First-principles data

| Crystal | Symmetry | System | Theory | Remark | Result |
|---|---|---|---|---|---|
| hexagonal Zn2Ni3O8 | P63mc | - | r²SCAN+U | - | Zn-projected mean phonon frequency 193 1/cm; Ni-projected mean phonon frequency 364 1/cm; O-projected mean phonon frequency 499 1/cm |
| Mg2Rh5InSi2 | P4/mbm | - | DFT (r2SCAN) | - | average Bader charge of Mg 1.64 e; average Bader charge of Rh -1.13 e; average Bader charge of In 0.54 e; average Bader charge of Si 0.92 e |
| tetragonal ordered Mg0.25Hg0.75Se | I-42m | - | r²SCAN + spin-orbit coupling | The undoped crystal's own electrons and holes change the coefficient by 10 μV/K or more up to 10¹⁹ per cm³ at 600 K and up to 10²⁰ at 900 K, and the second set's often at heavier doping and lower temperature too. Those values, of which some even have their sign reversed, hang on the gap, and on giving electrons and holes the same relaxation time. r2SCAN usually makes a gap too narrow. HSE06 gives these bands a gap of 0.69 eV | intrinsic σ/τ at 300 K 0.013 ×10¹⁸ per Ω m s; intrinsic σ/τ at 600 K 0.31 ×10¹⁸ per Ω m s; intrinsic σ/τ at 900 K 1.1 ×10¹⁸ per Ω m s |
| trigonal BiPtTe | P3m1 | - | r²SCAN+rVV10 | metallic, and in good metals electrons carry most of the heat | bulk/shear modulus ratio 3.05; longitudinal wave velocity 2.70 km s⁻¹; S-wave velocity V_S 1.29 km s⁻¹; average acoustic velocity 1.45 km s⁻¹; T_D 146 K; glass limit of κ_lat 0.34 W/(m·K) |
| orthorhombic EuAuIn4 | Cmcm | - | DFT (r2SCAN) | - | Eu-site V_zz 7.43 ×10²¹ V/m²; (V_xx − V_yy)/V_zz at the Eu site 0.03; Eu quadrupolar coupling magnitude 162 MHz; highest Eu NQR frequency 48.7 MHz |
| CrRhSe4 | C2/m | - | r²SCAN+rVV10 | - | Cr-site V_zz 1.21 ×10²¹ V/m²; (V_xx − V_yy)/V_zz at the Cr site 0.51; Cr quadrupolar coupling magnitude 4.37 MHz; highest Cr NQR frequency 2.28 MHz; Rh-site V_zz -1.33 ×10²¹ V/m²; (V_xx − V_yy)/V_zz at the Rh site 0.98 |
| tetragonal SrGaAlS4 | P4/nbm | point defect V_S | r²SCAN with HSE06 band edges | further charges may be stable | no-phonon line energy for electron trapping by the defect in charge state +2 2.11 eV; reorganization energy for electron capture by the q = +2 defect 1.57 eV; mean phonon energy E_ph for capture of an electron by the +2 charge state 12 meV; lower bound on the Huang–Rhys factor S for electron capture in charge state +2 131.5; classical electron capture barrier ΔE_b (initial charge +2) 0.05 eV |
| tetragonal Ti4WZn3 | P4/mmm | - | DFT (r2SCAN) | - | elastic constant C11 184 GPa; elastic constant C12 118 GPa; elastic constant C13 103 GPa; elastic constant C33 168 GPa; elastic constant C44 85.2 GPa; elastic constant C66 98.0 GPa |
| orthorhombic Sr3SiO | Pnma | conduction-band electrons | r²SCAN + spin-orbit coupling | The undoped crystal's own electrons and holes change the coefficient by 10 μV/K or more up to 10¹⁸ per cm³ at 600 K and up to 10¹⁹ at 900 K, and the second set's often at heavier doping and lower temperature too. Those values hang on the gap, and on giving electrons and holes the same relaxation time. r2SCAN usually makes a gap too narrow. HSE06 gives these bands a gap of 0.71 eV | Seebeck coefficient S at T = 900 K and doping concentration 1e+18 cm⁻³ -87 μV K⁻¹; Seebeck coefficient S at T = 900 K and doping concentration 1e+19 cm⁻³ -310 μV K⁻¹; Seebeck coefficient S at T = 900 K and doping concentration 1e+20 cm⁻³ -178 μV K⁻¹; Seebeck coefficient S at T = 900 K and doping concentration 1e+21 cm⁻³ -62 μV K⁻¹ |
| CaFI on GeSe | - | - | r²SCAN+rVV10 with HSE06 band edges | this method failed a lab check: barrier for holes | ΔE_v (GeSe relative to CaFI) 2.07 eV |
| monoclinic Ba2CrO4 (0 0 1) | P21/c | Ba-terminated, with O, pattern: 1 of 2 that end so beneath, from the bulk band edges | r²SCAN+U | - | surface ionization energy 2.30 eV |
| tetragonal SrPt2SnGe | P4/nmm | - | DFT (r2SCAN) | - | average Bader volume of Sr 18.1 Å3; average Bader volume of Pt 25.5 Å3; average Bader volume of Sn 20.9 Å3; average Bader volume of Ge 16.3 Å3 |